First-principles data

Formula & Space group & Method & Remark & Result \\
\hline
Zn8TeSe7 & F-43m & r²SCAN & - & net moment 0.00 μB/formula unit \\
rutile CrO2 & P42/mnm & revTPSS & - & magnetic moment 2.00 μB/formula unit \\
Pu3Br7Cl & P3m1 & r2SCAN+rVV10 & - & total magnetic moment per formula unit 16.00 μB \\
Mn3SnN antiperovskite & - & PBEsol & other calculations of this phase find no net moment & total spin moment per formula unit 2.41 μB \\
Hf2WTc3 & Ama2 & r²SCAN & - & total magnetic moment 0.00 μB per formula unit \\
Ga2SnTe & I-42d & r²SCAN & - & magnetic moment 0.00 μB per formula unit \\
RbNa2Fe2F7 & I4/mmm & r²SCAN & - & total spin moment per formula unit 0.00 μB \\
DyBS3 & P63/m & r²SCAN & 4f moments left out & total magnetic moment 0.00 μB per formula unit \\